When LuRh2 Laves phase is calculated with r2SCAN+rVV10, the mean absorption of a small sphere in water from 700 to 1350 nm is 3.0 μm² per μm³ and the mean absorption of a small sphere in water from 400 to 700 nm is 13.0 μm² per μm³. We ran r²SCAN on TiTa2S6 (P-31m) and found that its mean absorption of a small sphere in water from 700 to 1350 nm is 8.2 μm² per μm³ and its mean absorption of a small sphere in water from 400 to 700 nm is 21.7 μm² per μm³. When CaLu2Pd3 (P4/mmm) is calculated with r²SCAN, the mean absorption of a small sphere in water from 700 to 1350 nm is 4.5 μm² per μm³ and the mean absorption of a small sphere in water from 400 to 700 nm is 39.7 μm² per μm³. We ran r²SCAN on As3P (R3m, No. 160) and found that its mean absorption of a small sphere in water from 700 to 1350 nm is 3.6 μm² per μm³ and its mean absorption of a small sphere in water from 400 to 700 nm is 7.0 μm² per μm³.